Computed values

We ran r2SCAN+U on Cs2F6LiW (space group Pmmn) and found that its tungsten site moment is 1.48 μ_B. When ordered Zr0.75Ti0.25Co2 (space group R3m) is calculated with DFT (r2SCAN), the titanium site moment is -0.75 μ_B. When AuSc4N3 (space group P63/mmc) is calculated with DFT (r2SCAN), the gold site moment is 0.05 μ_B. When MnPd11 (space group Immm) is calculated with DFT (r2SCAN), the manganese site moment is 4.18 μ_B.